Crystal & Space group & Functional & Conventional cell volume (2 atoms) [Å³] \\
\hline
cubic YP & Pm$\bar{3}$m & PBEsol & 40.33 \\